DFT results

Formula, Symmetry, Case, Method, Remark, Result
CaCo6Y12, "Im-3, No. 204", -, r²SCAN, -, field gradient Vzz (Ca) 0.00 ×10²¹ V/m²; field gradient Vzz (Y) -5.28 ×10²¹ V/m²; field gradient's asymmetry (Y) 0.04; field gradient Vzz (Co) -3.64 ×10²¹ V/m²; field gradient's asymmetry (Co) 0.75; quadrupole coupling size (Co) 37.0 MHz
B2InLa2N2Ni, "P-4m2, No. 115", -, HSE06, -, calculated band gap 0.00 eV
NbPV2, "Cmcm, No. 63", -1% isotropic strain within the (001) plane, GGA-PBEsol, -, "density of states within about 0.2 eV of the Fermi level 0.606 states/eV per atom; energy relative to the unstrained cell 3.396 meV/atom; mean in-plane stress, positive in tension -3.983 GPa"
PdNb3S6, P6322, -, r²SCAN, -, hydrostatic bulk modulus 78.5 GPa
Fe4ZnZr, "F-43m, No. 216", -, r²SCAN, -, density 7.64 g/cm³
Cs2SrPu3O12, R-3m, -, r²SCAN, -, electron density of states mass 9.6 m_e; effective density of conduction states at 300 K 7.5e+20 per cm³; distance to the next conduction band of its spin 0.00 eV; hole mass 12 m_e; hole density of states mass 11 m_e; effective density of valence states at 300 K 9e+20 per cm³
O4SnSr2, "Cmce, No. 64", "oxygen vacancy (VO), 8f (0, 0.16, 0.05)", r2SCAN with HSE06 band edges, further charges may be stable, zero phonon line (hole capture at charge 0) 2.98 eV; relaxation energy (hole capture at charge 0) 1.34 eV; mean phonon energy (hole capture at charge 0) 46 meV; lower bound on the Huang Rhys factor (hole capture at charge 0) 29.5; classical barrier to nonradiative capture (hole capture at charge 0) 0.50 eV; emission peak if radiative (hole capture at charge 0) 1.64 eV
CrF4In2, "I4/mmm, No. 139", -, r2SCAN+U, -, field gradient Vzz (In) -0.43 ×10²¹ V/m²; field gradient's asymmetry (In) 0.00; quadrupole coupling size (In) 8.09 MHz; highest NQR line (In) 1.35 MHz; field gradient Vzz (Cr) 5.78 ×10²¹ V/m²; field gradient's asymmetry (Cr) 0.00